| Formula | Space group | Functional | Remark | Ratio of bulk modulus to shear modulus | P-wave velocity VP [km s⁻¹] | Shear wave velocity [km s⁻¹] | Average speed of sound [km s⁻¹] | Debye characteristic temperature [K] | Minimum lattice thermal conductivity [W/(m K)] |
|---|---|---|---|---|---|---|---|---|---|
| ScMg2Rh4In | #123 | r²SCAN | metallic, and in good metals electrons carry most of the heat | 2.04 | 5.43 | 2.96 | 3.30 | 393 | 1.0 |
| Y2MgPd2 | P4/mbm | r²SCAN | metallic, and in good metals electrons carry most of the heat | 3.02 | 4.34 | 2.08 | 2.34 | 247 | 0.60 |
| Y2Pd4AlSi3 | #115 | r²SCAN | metallic, and in good metals electrons carry most of the heat | 2.73 | 5.47 | 2.71 | 3.05 | 351 | 0.91 |
| Sr2Cu2TeSF2 | #99 | r²SCAN | - | 2.33 | 4.29 | 2.24 | 2.51 | 281 | 0.69 |